DFT results

Q: What does r2SCAN + spin-orbit coupling give for GeS2 (germanium disulfide) in No. 137?
A: The intrinsic Saa(900 K) is -369 uV/K and the undoped thermopower at 900 K with ∇T along c is -903 uV/K.

Task: estimate the GGA-PBEsol result for Co1 Ni1 in No. 51.
Answer: current-weighted electron mean free path at 300 K 62 nm and current spin polarization (majority spin positive) 88 %

Task: estimate the HSE result for the point defect Ir_Rh (11-fold site) in Nb1 Rh5 Si1 in No. 123 (1 of 20 replaced).
Answer: N(E) within ~0.4 eV of EF 0.495 states/eV per atom

Task: estimate the r2SCAN+rVV10 result for Ag1 Cd1 O4 V1(1 2 1) in No. 62.
Answer: surface energy per unit area 0.86 J m-2

Task: estimate the r²SCAN result for Nb3W3Ge2Si in P-62m.
Answer: formation energy from the elements -0.35 eV per atom

Q: What does r2SCAN+U give for Ni1 O8 S2 Sn1(1 0 0) in No. 12 (top layer half a layer of O, then O)?
A: The sphere-integrated magnetisation of the outermost nickel atoms is 1.70 μ_B.

Task: estimate the r²SCAN result for ordered Cs0.5Rb0.5CuSb0.5P0.5 in No. 164.
Answer: N(E) within ~0.4 eV of EF 0.668 states/eV per atom

Task: estimate the GAM result for Ge2 Ni1 Sr1 Zn1 in No. 22.
Answer: N(E) within ~0.4 eV of EF 0.480 states/eV per atom

Q: What does r2SCAN+rVV10 give for Cu1 In1 Se4 Sn1 in No. 82?
A: The maximum phonon frequency is 238 cm⁻¹, the maximum longitudinal phonon frequency at the Gamma point is 238 cm⁻¹, the ⟨ωph⟩ is 137 cm⁻¹, the Debye temperature from the first moment of the phonon density of states is 264 K, the widest gap in the phonon density of states is 16 cm⁻¹ and the ZPE is 25.6 meV per atom.

Q: What does r2SCAN+rVV10 give for Mo6 Ta5 W1 in No. 71?
A: The N(E) within ~0.4 eV of EF is 0.592 states/eV per atom.

Q: What does r²SCAN give for Mg2 P3 Sr2 in No. 12 (remark: without LO-TO splitting)?
A: The highest phonon wavenumber at q = 0 (without LO–TO splitting) is 397 cm⁻¹.

Task: estimate the r²SCAN result for Nb1 O6 Ru1 Sr2 in No. 87.
Answer: spectral width of the indefinite-permittivity range 0.09 eV and ⟨ε2^inter⟩ (800–2500 nm) 0.10